Computed values

BeZnTe2 (space group P-4m2) by PET-OMAD-S (machine-learned potential) => average linear thermal expansion coefficient at 300 K 8.983 10⁻⁶/K, macroscopic Grüneisen parameter at 300 K 0.967, Cp(300 K) 90.48 J/(mol K), entropy S at T = 298.15 K 133.00 J/(mol K)
CsI (space group Fm-3m) by DFT (LDA) => average linear thermal expansion coefficient at 300 K 29.38 10⁻⁶/K, macroscopic Grüneisen parameter at 300 K 1.490, Cp(300 K) 51.52 J/(mol K), entropy S at T = 298.15 K 121.06 J/(mol K); vs measured: CsI (B2, Pm-3m): standard entropy = 123.1 J/(mol K) (298.15 K); CsI (CsCl type, Pm-3m): Grüneisen parameter = 1.94 (286 K, from expansion, bulk modulus and heat capacity, ultrasonic pulse); CsI (Pm-3m): linear thermal expansion coefficient = 50 10⁻⁶/K (298 to 323 K), heat capacity = 52.2 J/(mol K)
aluminium antimonide (AlSb) (space group F-43m) by DFT-PBEsol => average linear thermal expansion coefficient at 300 K 3.943 10⁻⁶/K, macroscopic Grüneisen parameter at 300 K 0.495, Cp(300 K) 45.64 J/(mol K), entropy S at T = 298.15 K 66.52 J/(mol K); vs measured: linear thermal expansion coefficient = 4.4 10⁻⁶/K (polycrystal, 345 K), Grüneisen parameter = 0.6 (high-temperature value, thermal expansion), heat capacity = 48.4 J/(mol K) (273 K), standard entropy = 15.53 cal/(mol K) (298 K)
B2AsN (space group P-4m2) by DFT-PBEsol => average linear thermal expansion coefficient at 300 K 5.117 10⁻⁶/K, macroscopic Grüneisen parameter at 300 K 1.206, Cp(300 K) 60.12 J/(mol K), entropy S at T = 298.15 K 43.80 J/(mol K)